DFT results

Calculations on a F substitutional on O in SrCa2O3 [P-3m1] (site 1b at 0 0 0.5) with DFT-HSE06 yield a transition level above valence band (+1/0) of 4.97 eV and a transition level below conduction band (+1/0) of 0.03 eV.
With r²SCAN+U, we obtain for Na6NiO4 [Cc] an electron mass (at 7° from the normal to the bc plane) of 0.34 m_e, an electron mass (along b) of 0.35 m_e and an electron mass (at 7° from c) of 0.40 m_e.
Calculations on K2Bi(CO3)(PO4) [P21/m] with r²SCAN shifted to the HSE06 gap yield a refractive index at long wavelengths of 1.65, an electronic permittivity of 2.74, a refractive index at 589 nm of 1.68, a birefringence at long wavelengths of 0.049, a birefringence at 589 nm of 0.049 and a Abbe number of 35.
Calculations on MoCoZn2 [P4mm] with DFT-r2SCAN yield a resistivity times mean free path along worst axis of 28.6 ×10⁻¹⁶ Ω m².
Calculations on Sr2Au4In2Ga [I4/mmm] with DFT-r2SCAN yield an absorption of a small sphere in water (400 to 700 nm) of 23 μm²/μm³ and an absorption of a small sphere in water (700 to 1350 nm) of 3.5 μm²/μm³.
Calculations on SrCeS2F [P4/nmm] with DFT-r2SCAN yield a nearest neighbours (Sr–F) of 2.48 Å and a nearest neighbours (Ce–S) of 2.57 Å.
Calculations on beryllium monoxide [F-43m] with DFT-r2SCAN (remark: signs depend on the cell's orientation) yield an ions' part of the Pockels coefficient (r41) of 0.71 pm/V.
With DFT-r2SCAN, we obtain for HfZrGe2O8 [I-4m2] a mean electron effective mass of 0.57 m_e.